HSE run on AmO2F2 [R-3m] finished: calculated smallest direct gap = 4.36 eV
the RPA on formation and cohesion (on r²SCAN's orbitals) run on Ba2SrSeO6 [Fm-3m] finished: RPA atomization energy per atom = 4.61 eV/atom, compound formation energy from RPA total energies = -2.39 eV/atom
revM06 run on LaYO3 [P-3m1], at 5 GPa finished: calculated bandgap = 7.28 eV
r²SCAN with HSE06 band edges run on YSc5N6 [C2/m], Zr on Y's site (remark: further charges may be stable; Its formation energy is below zero at every Fermi level, so either the crystal takes up this defect in bulk, or a competing phase that would limit it isn't listed) finished: (+/0) CTL above the VBM = 0.95 eV, donor ionization energy (+/0) = 0.00 eV
r²SCAN+U shifted to the HSE06 gap run on FeVO4 [I-4] finished: long-wavelength refractive index = 1.79, electronic part of the relative permittivity (εel) = 3.20, real part of the complex refractive index at 589 nm = 1.87, Δn (long-wavelength limit) = 0.009, birefringence value (Δn) at λ = 589 nm = 0.012, Abbe number = 13
HSE run on Au7Ni2 [P-31m], -1.5% uniaxial strain along [1-100], other dimensions held finished: density of states within about 0.2 eV of the Fermi energy = 0.381 states/eV per atom, energy relative to the unstrained structure = 2.562 meV per atom, uniaxial stress (tension positive) = -3.446 GPa
r²SCAN+rVV10 run on amorphous In0.54Zn0.34Si0.06Sn0.06Ox (remark: a learned potential made the glass) finished: mean Born effective charge of indium = 3.21 e, mean Born effective charge of oxygen = -2.08 e, mean Born effective charge of silicon = 3.28 e, mean Born effective charge of tin = 3.85 e, mean Born effective charge of zinc = 2.14 e
r²SCAN+rVV10 and r²SCAN run on ordered Ba3As0.5P1.5 [R3] finished: Frohlich constant for electrons = 0.939, electron-polaron binding energy Eb = 25 meV, polaron mass for electrons = 0.34 mₑ, mean polar LO phonon energy = 26 meV
GGA-PBEsol run on MgAgF4 [P21/c] (remark: without LO-TO splitting) finished: highest Γ-point phonon frequency = 475 cm^-1
HSE06+D3 run on YCu2 [Imma] finished: shear modulus (isotropic average) = 20.3 GPa, effective isotropic Young modulus Y = 56.9 GPa, isotropic transverse contraction ratio = 0.398, stiffness matrix element C11 = 150 GPa, stiffness matrix element C12 = 54.9 GPa, stiffness matrix element C13 = 86.9 GPa
r²SCAN+rVV10 run on AlSi2Te6 [C2/c] finished: average volume per atom = 32.9 Å^3/atom
r²SCAN run on CaLaPd4Al2 [P-6m2] finished: ε2^inter(3 eV) = 9.6, ε2^inter(5 eV) = 4.6
r²SCAN run on PaIrSn [F-43m] finished: electron band mass = 1.30 mₑ
r²SCAN+rVV10 run on cubic Cu3NbS4(110)/cubic Ge(110) stack finished: shortest film–substrate distance = 2.35 Å
r²SCAN run on Sr2AlGe2 [C2/m] finished: average interband contribution to Im(ε) in the 800–2500 nm range = 16
r²SCAN run on RbAlSiO4 [Pna21] finished: calculated smallest direct gap = 5.19 eV